DFT results

r²SCAN predicts that ordered Sn<sub>1.75</sub>Si<sub>0.25</sub>O (C2) has a volume of 25.2 Å³/atom.